Calculated properties

PET-OMat-S (machine-learned potential) gives Co3Al3Si (space group R-3m) a unit-cell volume (hexagonal axes, Z = 3) of 266.1 Å³.
rev-vdW-DF2 gives ScSCl (space group P3m1) a cell volume (3 atoms) of 69.03 Å³.